Simulation summary

Calculations on a (1 0 0) slab of ordered Mg0.8Zn0.2Se (I-4m2, #119) (8.3 Å slab) with DFT-HSE06 yield a surface energy per unit area of 0.5 J/m2.

With DFT-r2SCAN, we obtain for HoNi10Si2 (P4/nmm, #129) an avg. Bader vol. (Ho) of 13.9 Å³, an avg. Bader vol. (Ni) of 11.6 Å³ and an avg. Bader vol. (Si) of 10.9 Å³.